First-principles data

In₇NP₆ (space group I4̄m2) by r2SCAN+rVV10 => unit cell volume 665.8 Å³, number of formula units Z 2, volume per atom 23.78 Å³
RbClF (space group I4/mmm) by HSE06 => volume of the unit cell 308.8 Å³, number of atoms in the cell 12
CaBePu2N4 (space group Cmcm) by r²SCAN => volume of the conventional unit cell 433.9 Å³, number of atoms in the cell 32
NaSb (space group I41/acd) by HSE06 => cell volume V 961.0 Å³, number of atoms in the cell 32
ordered In₀.₅Ga₀.₅Sb (space group P3m1) by LDA => unit-cell volume (4 atoms) 121.4 Å³, volume per atom 30.34 Å³
Gd2Zn (space group I4/mmm) by r²SCAN => cell volume V (6 atoms) 159.8 Å³
MoMgCd₂O₆ (space group I4/m) by GGA-PBE => unit cell volume 237.9 Å³, number of formula units Z 2
Be₇Co₂Si₂ (space group Pm) by r²SCAN => cell volume (11 atoms) 95.70 Å³
AgCu2AsTe4 (space group I-42m) by GGA-PBEsol => conventional cell volume (Z = 2) 435.8 Å³, volume per atom 27.24 Å³
PtMo₂W (space group Ama2) by PET-MAD-S 1.6 (machine-learned potential) => unit cell volume 248.7 Å³, number of formula units Z 4, volume per atom 15.54 Å³
Sn₂WSSe₅ (space group P3m1) by rVV10 => cell volume V 221.6 Å³, number of atoms in the cell 9, volume per atom 24.62 Å³
GaCuI₄ (space group Pc) by r2SCAN+rVV10 => unit cell volume 424.0 Å³, number of atoms in the cell 12, volume per atom 35.33 Å³
Hg₃CdS₂Te₂ (space group Amm2) by r2SCANh => unit cell volume 481.8 Å³, number of formula units Z 2
Pu₂NiRbSe₄ (space group Cmcm) by r2SCAN+rVV10 => cell volume 855.4 Å³, number of formula units Z 4
GdFe2Si2 (space group I4/mmm) by r²SCAN => cell volume V 157.8 Å³, number of atoms in the cell 10, volume per atom 15.78 Å³
MnRh2O4 (space group Fd-3m) by r2SCAN+rVV10 => unit-cell volume 632.2 Å³, number of formula units Z 8, volume per atom 11.29 Å³